crystal	symmetry	method	remark	result	measured
tetragonal LiTa₃Rh₄Sb₄	I4̄2m, #121	DFT (r2SCAN)	-	distance to the convex hull 0.0 meV atom⁻¹; E_coh per atom 5.43 eV/atom; crystal density 10.33 g/cm^3; heat of formation with spin-orbit effects included -0.648 eV/atom	-
SrNi2(PO4)2·2H2O	C2/m	r2SCAN+U	-	distance to the convex hull 0.0 meV atom⁻¹; crystal density 3.95 g/cm^3	-
monoclinic HgP₂H₄	Cc, #9	DFT (r2SCAN)	-	distance to the convex hull 46 meV atom⁻¹; E_coh per atom 2.35 eV/atom; crystal density 3.42 g/cm^3; heat of formation with spin-orbit effects included 0.031 eV/atom	-
monoclinic YAc₂MoO₆	P2₁/c, #14	r2SCAN+U	-	distance to the convex hull 11 meV atom⁻¹; crystal density 8.11 g/cm^3; heat of formation with spin-orbit effects included -3.375 eV/atom	-
spinel manganous ferrite	-	r2SCAN+U	-	distance to the convex hull 0.0 meV atom⁻¹; crystal density 4.93 g/cm^3	density = 4.87 g/cm³ (spinel, X-ray density)
monoclinic potassium yttrium polyphosphate	C2/c, #15	DFT (r2SCAN)	-	distance to the convex hull 0.0 meV atom⁻¹; E_coh per atom 5.58 eV/atom; crystal density 3.14 g/cm^3	-
monoclinic YPuO₅	C2/c, #15	r2SCAN+U	-	distance to the convex hull 153 meV atom⁻¹; crystal density 6.44 g/cm^3	-
NaSO2	P2/c	DFT (r2SCAN)	-	distance to the convex hull 185 meV atom⁻¹; E_coh per atom 3.97 eV/atom; crystal density 2.44 g/cm^3	density = 2.37 g/cm³
tetragonal CsTlGeI₄	I4mm, #107	r2SCAN+rVV10	-	distance to the convex hull 58 meV atom⁻¹; E_coh per atom 2.67 eV/atom; crystal density 5.01 g/cm^3; heat of formation with spin-orbit effects included -0.779 eV/atom	-
triclinic Co₃(SeO₃)₃·H₂O	P1̄, #2	r2SCAN+U	-	distance to the convex hull 0.0 meV atom⁻¹; crystal density 4.15 g/cm^3	-
triclinic C₈H₁₂Br₂O	P1̄, #2	r2SCAN+rVV10	-	distance to the convex hull 128 meV atom⁻¹; E_coh per atom 4.34 eV/atom; crystal density 2.18 g/cm^3	-
monoclinic LaMo₂O₇F	P2/c, #13	DFT (r2SCAN)	-	distance to the convex hull 30 meV atom⁻¹; E_coh per atom 5.95 eV/atom; crystal density 4.23 g/cm^3	-
CeP5	P21/m	DFT (r2SCAN)	-	distance to the convex hull 0.0 meV atom⁻¹; E_coh per atom 4.14 eV/atom; crystal density 3.86 g/cm^3	-
trigonal Cs₂GdErTe₄	P3̄m1, #164	r2SCAN+rVV10	4f levels left out	distance to the convex hull 0.0 meV atom⁻¹; crystal density 5.90 g/cm^3; net moment μ_net not counting the erbium 4f electrons 0.00 μB per formula unit	-
triclinic C₁₇H₁₉IN₂O	P1̄, #2	r2SCAN+rVV10	-	distance to the convex hull 206 meV atom⁻¹; E_coh per atom 4.80 eV/atom; crystal density 1.73 g/cm^3; heat of formation with spin-orbit effects included -0.067 eV/atom	-
HgBeS2	Pna21	DFT (r2SCAN)	-	distance to the convex hull 44 meV atom⁻¹; E_coh per atom 3.23 eV/atom; crystal density 5.90 g/cm^3; heat of formation with spin-orbit effects included -0.695 eV/atom	-